First-principles data

hexagonal ScAgGe [P-62m, no. 189] by r²SCAN → highest mode slope 3.3 cm-1/GPa, highest mode Gruneisen parameter 1.43, least Gruneisen parameter of modes from 50 cm-1 1.43, bulk modulus 102 GPa
monoclinic Rb3InO3 [C2/m, no. 12] by r²SCAN → energy above hull 8 meV/atom, cohesive energy 3.40 eV/atom, density 4.49 g/cm³
La3Y2Pd2 [C2/m] by r²SCAN → nearest neighbours (Y–Pd) 2.85 Å, nearest neighbours (La–Pd) 2.94 Å
tetragonal TiNb2Ni3 [P4/mmm, no. 123] by optB86b-vdW → calculated band gap 0.00 eV
trigonal Sc3Pt2Zn [P-3m1, no. 164] by r²SCAN → bulk over shear modulus 3.27, longitudinal sound speed 4.29 km/s, transverse sound speed 2.00 km/s, mean sound speed 2.25 km/s, Debye temperature 256 K, minimum lattice thermal conductivity 0.67 W/(m K)
rhombohedral CaCu3Mn3RuO12 [R-3, no. 148] by r²SCAN+U → elastic constant (C11) 334 GPa, elastic constant (C12) 131 GPa, elastic constant (C13) 137 GPa, elastic constant (C33) 338 GPa, elastic constant (C44) 110 GPa, elastic constant (C14) -1.4 GPa
B2O3-II, Cl incorporated on the O sublattice, site 4a at 0 0.25 0.93 by HSE (remark: further charges may be stable) → transition level above valence band (+1/-1) 6.20 eV, transition level below conduction band (+1/-1) 4.44 eV
orthorhombic Ba2CaAl2Ge2 [Immm, no. 71] by r²SCAN → absorption of a small sphere in water (400 to 700 nm) 13 μm²/μm³, absorption of a small sphere in water (700 to 1350 nm) 4.3 μm²/μm³